Computed values

- PtCuY2 (No. 225): DFT (PBEsol) EPC constant λ 0.464, electron MFP at room temperature 5.534 nm
- Al2Nb (No. 59): DFT (r2SCAN) EPC constant λ 0.542, electron MFP at room temperature 6.076 nm